First-principles data

formula  functional  remark  electron barrier [eV]  hole barrier [eV]
cubic TiRu(110) contact to rhombohedral ZnPdF6(01-12)  r2SCAN+rVV10 with HSE06 band edges  this method failed a lab check: a barrier's change between two metals on one substrate  0.77  3.14
Cr on ZnTe(001)  r2SCAN with HSE06 band edges  this method failed a lab check: a barrier's change between two contacts on one III–V crystal; this method failed a lab check: a barrier's change between two nitrides or other such compounds on Si or Ge  1.47  0.49